{"formula": "K4AgAsSe", "sg": "R3m", "xc": "r2SCAN+rVV10", "unit cell volume (hexagonal axes) [Å³]": 744.9, "number of formula units Z": 3}
{"formula": "Zn3HgS2Se2", "sg": "P3m1", "xc": "PET-OMAD-S (machine-learned potential)", "unit cell volume (8 atoms) [Å³]": 177.9, "volume per atom [Å³]": 22.24}
{"formula": "Ta5Ti", "sg": "P2_1/m", "xc": "EAM (force field)", "unit cell volume (12 atoms) [Å³]": 215.3}
{"formula": "Si6CGe5", "sg": "C2", "xc": "GFN1-xTB (tight binding)", "unit cell volume [Å³]": 492.0, "number of formula units Z": 2, "volume per atom [Å³]": 20.50}